Formula & Symmetry & System & Method & Result \\
\hline
Al2 Ca5 Sb6 & Pbam & absolute temperature 600 K & r2SCAN+rVV10 & frequency below which phonons contribute 50% of κL in 100 nm grains 47 cm-1; frequency below which phonons contribute 90% of κL in 100 nm grains 98 cm-1 \\
Mn1 O8 Sr4 Ti1 & Cmmm & absolute temperature 600 K & r2SCAN+U & frequency below which phonons contribute 50% of κL in 100 nm grains 91 cm-1; frequency below which phonons contribute 90% of κL in 100 nm grains 383 cm-1 \\
hexagonal samarium sesquioxide & P-3m1 & absolute temperature 300 K & r2SCAN meta-GGA & frequency below which phonons contribute 50% of κL in 100 nm grains 91 cm-1; frequency below which phonons contribute 90% of κL in 100 nm grains 357 cm-1 \\
TaS3 & C2/m & at 300 K & r2SCAN+rVV10 & frequency below which phonons contribute 50% of κL in 100 nm grains 78 cm-1; frequency below which phonons contribute 90% of κL in 100 nm grains 249 cm-1 \\
Gd2 O14 S2 Te2 Zn1 & P-1 & absolute temperature 300 K & r2SCAN meta-GGA & frequency below which phonons contribute 50% of κL in 100 nm grains 45 cm-1 \\
Se4 Sn1 Zn2 & I-4 & absolute temperature 600 K & r2SCAN+rVV10 & frequency below which phonons contribute 50% of κL in 100 nm grains 44 cm-1; frequency below which phonons contribute 90% of κL in 100 nm grains 79 cm-1 \\
La2WN4 & Fddd & at 300 K & r2SCAN meta-GGA & frequency below which phonons contribute 50% of κL in 100 nm grains 67 cm-1; frequency below which phonons contribute 90% of κL in 100 nm grains 184 cm-1 \\
S1 Se1 Te1 Zr1 & P2_1/m & absolute temperature 600 K & r2SCAN+rVV10 & frequency below which phonons contribute 50% of κL in 100 nm grains 50 cm-1; frequency below which phonons contribute 90% of κL in 100 nm grains 114 cm-1 \\
full-Heusler Fe2TiSi & - & absolute temperature 600 K & r2SCAN meta-GGA & frequency below which phonons contribute 50% of κL in 100 nm grains 224 cm-1; frequency below which phonons contribute 90% of κL in 100 nm grains 316 cm-1 \\
Co1 N2 Sr2 & I4/mmm & absolute temperature 600 K & r2SCAN meta-GGA & frequency below which phonons contribute 50% of κL in 100 nm grains 93 cm-1; frequency below which phonons contribute 90% of κL in 100 nm grains 169 cm-1 \\
beryllium monosulfide (BeS) & P6_3mc & absolute temperature 300 K & r2SCAN meta-GGA & frequency below which phonons contribute 50% of κL in 100 nm grains 202 cm-1; frequency below which phonons contribute 90% of κL in 100 nm grains 284 cm-1 \\
copper(I) tetrathiophosphate (Cu3PS4) & I-42m & absolute temperature 300 K & r2SCAN meta-GGA & frequency below which phonons contribute 50% of κL in 100 nm grains 51 cm-1; frequency below which phonons contribute 90% of κL in 100 nm grains 90 cm-1 \\
silicon diphosphate (SiP2O7) & P2_1/c & absolute temperature 600 K & r2SCAN meta-GGA & frequency below which phonons contribute 50% of κL in 100 nm grains 149 cm-1; frequency below which phonons contribute 90% of κL in 100 nm grains 440 cm-1 \\
kesterite Cu2BeSnSe4 & - & absolute temperature 300 K & r2SCAN meta-GGA & frequency below which phonons contribute 50% of κL in 100 nm grains 48 cm-1; frequency below which phonons contribute 90% of κL in 100 nm grains 81 cm-1 \\
MnO2 & Fd-3m & at 600 K & r2SCAN+U & frequency below which phonons contribute 50% of κL in 100 nm grains 126 cm-1; frequency below which phonons contribute 90% of κL in 100 nm grains 336 cm-1 \\
niobium(IV) oxide (NbO2) & P-1 & absolute temperature 300 K & r2SCAN meta-GGA & frequency below which phonons contribute 50% of κL in 100 nm grains 90 cm-1; frequency below which phonons contribute 90% of κL in 100 nm grains 232 cm-1 \\
Fe1 Nb2 Pt1 Sn2 & I-42d & absolute temperature 300 K & r2SCAN meta-GGA & frequency below which phonons contribute 50% of κL in 100 nm grains 72 cm-1; frequency below which phonons contribute 90% of κL in 100 nm grains 192 cm-1 \\
isokite (CaMg(PO4)F) & - & absolute temperature 300 K & r2SCAN meta-GGA & frequency below which phonons contribute 50% of κL in 100 nm grains 154 cm-1; frequency below which phonons contribute 90% of κL in 100 nm grains 464 cm-1 \\
molybdenum sulfoselenide (MoSeS) & P-6m2 & absolute temperature 300 K & r2SCAN+rVV10 & frequency below which phonons contribute 50% of κL in 100 nm grains 108 cm-1; frequency below which phonons contribute 90% of κL in 100 nm grains 167 cm-1 \\
V3O2F5 & Immm & at 300 K & r2SCAN+U & frequency below which phonons contribute 50% of κL in 100 nm grains 70 cm-1; frequency below which phonons contribute 90% of κL in 100 nm grains 250 cm-1 \\
AgSiF5 & C2/c & at 300 K & r2SCAN meta-GGA & frequency below which phonons contribute 50% of κL in 100 nm grains 258 cm-1; frequency below which phonons contribute 90% of κL in 100 nm grains 542 cm-1 \\
B6 Ho1 O18 Sc1 Sr6 & R-3 & absolute temperature 300 K & r2SCAN meta-GGA & frequency below which phonons contribute 50% of κL in 100 nm grains 53 cm-1; frequency below which phonons contribute 90% of κL in 100 nm grains 208 cm-1 \\
Li2MgSi & P-43m & at 300 K & r2SCAN meta-GGA & frequency below which phonons contribute 50% of κL in 100 nm grains 93 cm-1; frequency below which phonons contribute 90% of κL in 100 nm grains 222 cm-1 \\
Y2MgSe4 spinel & - & absolute temperature 300 K & r2SCAN+rVV10 & frequency below which phonons contribute 50% of κL in 100 nm grains 51 cm-1; frequency below which phonons contribute 90% of κL in 100 nm grains 149 cm-1 \\
marcasite FeTe2 & Pnnm & at 600 K & r2SCAN meta-GGA & frequency below which phonons contribute 50% of κL in 100 nm grains 85 cm-1; frequency below which phonons contribute 90% of κL in 100 nm grains 152 cm-1 \\
PtSc6O12 & R-3 & at 600 K & r2SCAN meta-GGA & frequency below which phonons contribute 50% of κL in 100 nm grains 83 cm-1; frequency below which phonons contribute 90% of κL in 100 nm grains 354 cm-1 \\
Ge1 Mg2 N4 Si1 & Pmn2_1 & absolute temperature 600 K & r2SCAN meta-GGA & frequency below which phonons contribute 50% of κL in 100 nm grains 140 cm-1; frequency below which phonons contribute 90% of κL in 100 nm grains 348 cm-1 \\
As1 Mg2 Mn1 O6 & P1 & absolute temperature 300 K & r2SCAN+U & frequency below which phonons contribute 50% of κL in 100 nm grains 125 cm-1; frequency below which phonons contribute 90% of κL in 100 nm grains 280 cm-1 \\
In1 Pt2 Sb1 Ti2 & I-42d & absolute temperature 300 K & r2SCAN meta-GGA & frequency below which phonons contribute 50% of κL in 100 nm grains 66 cm-1; frequency below which phonons contribute 90% of κL in 100 nm grains 149 cm-1 \\
Ba2 Sb2 Sr1 & P-3m1 & absolute temperature 300 K & r2SCAN+rVV10 & frequency below which phonons contribute 50% of κL in 100 nm grains 38 cm-1; frequency below which phonons contribute 90% of κL in 100 nm grains 102 cm-1 \\
ordered Ba0.5Sr0.5As2 & Pm & absolute temperature 600 K & r2SCAN+rVV10 & frequency below which phonons contribute 50% of κL in 100 nm grains 52 cm-1; frequency below which phonons contribute 90% of κL in 100 nm grains 106 cm-1 \\
ullmannite-type BiIrS & - & absolute temperature 300 K & r2SCAN meta-GGA & frequency below which phonons contribute 50% of κL in 100 nm grains 65 cm-1; frequency below which phonons contribute 90% of κL in 100 nm grains 101 cm-1 \\